Computed values

Within r2SCAN meta-GGA, CuFe5N4 (#115) is found to have a total magnetic moment of 2.85 μB per formula unit.

Ag3GaAl5 (#156) was studied in revTPSS, where its total magnetic moment equals 0.00 μB per formula unit.

Sr4Cr6TeO16 (#5) was studied in r2SCAN meta-GGA, where its total magnetic moment equals 0.00 μB per formula unit.

Within r2SCAN+U, NiMn4O5 (#87) is found to have a total magnetic moment of 0.00 μB per formula unit.

Within GGA-PBEsol, cubic Heusler Mn3Ga (remark: not the ground state) is found to have a total magnetic moment of 2.88 μB per formula unit.

FeSbSe (#14) was studied in r2SCAN+rVV10, where its total magnetic moment equals 0.00 μB per formula unit.

Cr7Ru (#139) was studied in r2SCAN meta-GGA (remark: doubtful; another spin order may be lower), where its total magnetic moment equals 2.02 μB per formula unit.

Within r2SCAN meta-GGA, UAl4 (I4/mmm) is found to have a total magnetic moment of 0.00 μB per formula unit.

Within r2SCAN meta-GGA, LiZnCo4Mo2N8 (#111) is found to have a total magnetic moment of 0.00 μB per formula unit.

Within r2SCAN+rVV10, KTe3 (Pmmn) is found to have a total magnetic moment of 0.00 μB per formula unit.

WCo5 (#38) was studied in r2SCAN meta-GGA (remark: another spin order may be lower), where its total magnetic moment equals 7.42 μB per formula unit.

Within r2SCAN meta-GGA, Y11Mg9Co4 (#65) (remark: the magnetic order is undecided) is found to have a total magnetic moment of 2.10 μB per formula unit.

Within DFT-LDA, MnNi7 (#225) is found to have a total magnetic moment of 7.45 μB per formula unit.

Within r2SCAN meta-GGA, SrTa3O4 (#140) is found to have a total magnetic moment of 0.00 μB per formula unit.

PrYCr4Si4 (#123) was studied in r2SCAN meta-GGA (remark: 4f moments left out), where its total magnetic moment equals 0.00 μB per formula unit.

Mn5Ga2Si (Cmcm) was studied in r2SCAN meta-GGA (remark: the magnetic order is undecided), where its total magnetic moment equals 0.00 μB per formula unit.